Sr2NBr (P63/mmc) / r2SCAN+rVV10 / electron DOS effective mass: 1.6 m0 / CB effective density of states at 300 K: 4.8e+19 cm⁻³ / energy separation to the next conduction band: 0.20 eV / mh: 15 m0 / density-of-states mass md* for holes: 28 m0 / valence band effective density of states Nv at 300 K: 3.7e+21 cm⁻³
triclinic Ga1 Ni5 Ti6 (P-1, triclinic) / r2SCAN meta-GGA / (ρλ)_max (worst transport axis): 29.7 ×10⁻¹⁶ Ω m² / degree of spin polarization of the current: -10 %
Si(111)/Pt₂Si interface, with In segregation / r2SCAN meta-GGA / specific interfacial energy: 0.55 J m-2
C14 FeBe₂ / r2SCAN meta-GGA / iron 3d density of states at the Fermi energy per eV per iron atom: 0.47